r2SCAN+rVV10 gives Cd4Ge3Se10 in #5 a conventional cell volume of 937.4 Å³, a number of atoms in the cell of 34 and a volume per atom of 27.57 Å³.
r2SCAN+rVV10 gives Hg3BeS4 in #121 a conventional cell volume of 353.6 Å³, a number of formula units Z of 2 and a volume per atom of 22.10 Å³.
r2SCAN meta-GGA predicts that CuGaS2 in #26 has a conventional cell volume (Z = 2) of 148.6 Å³ and a volume per atom of 18.58 Å³.
GGA-PBEsol predicts that RbNa2AlH6 in #146 has a conventional cell volume (hexagonal axes, Z = 3) of 380.4 Å³ and a volume per atom of 12.68 Å³.
r2SCANh predicts that Be11RhSe12 in C2 has a conventional cell volume (96 atoms) of 1742 Å³ and a volume per atom of 18.15 Å³.
DFT-LDA predicts that CoNi3Si8 in #123 has a conventional cell volume of 151.0 Å³ and a number of formula units Z of 1.
r2SCAN meta-GGA gives Ba2Sc2O5 in #14 a conventional cell volume (Z = 2) of 394.8 Å³.
optB88-vdW predicts that Ca2ZnPtN in P4/mmm has a conventional cell volume of 91.53 Å³, a number of atoms in the cell of 5 and a volume per atom of 18.31 Å³.